Calculated properties

formula, space group, method, result
Sc₂In₃UTe₆, No. 12, r2SCAN+rVV10, cell volume V (Z = 2) 762.7 Å³; volume per atom 31.78 Å³
Ti3TaIn2, P-3m1, r2SCAN, volume of the conventional unit cell (6 atoms) 109.6 Å³